{"compound": "CuAu-ordered GaAlAs₂", "method": "GFN1-xTB (tight binding)", "cell volume V [Å³]": 91.22, "number of formula units Z": 1}
{"compound": "WC-type molybdenum monophosphide", "method": "LDA", "cell volume V [Å³]": 27.84, "number of atoms in the cell": 2}
{"compound": "brannerite-type magnesium metavanadate", "method": "revTPSS", "cell volume V [Å³]": 199.4, "number of formula units Z": 2}
{"compound": "Pd₂AgGa", "space_group": "#139", "method": "PET-OMat-S (machine-learned potential)", "cell volume V (Z = 2) [Å³]": 125.1}
{"compound": "lanthanum monogermanide", "space_group": "#11", "method": "HSE06", "cell volume V (4 atoms) [Å³]": 107.7}
{"compound": "MgZr₃Mn₂", "space_group": "#123", "method": "r2SCAN", "cell volume V [Å³]": 122.3, "number of formula units Z": 1}
{"compound": "Zr₃Mo₁₃", "space_group": "#38", "method": "PET-MAD-S 1.6 (machine-learned potential)", "cell volume V [Å³]": 533.9, "number of formula units Z": 2, "volume per atom [Å³]": 16.69}
{"compound": "Cs₂BaSnO₄", "space_group": "#82", "method": "r2SCAN+rVV10", "cell volume V (Z = 2) [Å³]": 380.5, "volume per atom [Å³]": 23.78}
{"compound": "MoWAl", "space_group": "#63", "method": "r2SCAN+SOC", "cell volume V [Å³]": 185.1, "number of atoms in the cell": 12, "volume per atom [Å³]": 15.43}
{"compound": "In4AlN5", "space_group": "R3m", "method": "HSE06", "cell volume V (hexagonal axes) [Å³]": 432.9, "number of formula units Z": 3, "volume per atom [Å³]": 14.43}
{"compound": "gallium(III) arsenide", "space_group": "#166", "method": "GFN1-xTB (tight binding)", "cell volume V (hexagonal axes) [Å³]": 305.3, "number of formula units Z": 6}
{"compound": "Hf₂SSe₂Te", "space_group": "#156", "method": "HSE06+D3(BJ)", "cell volume V [Å³]": 146.8, "number of formula units Z": 1}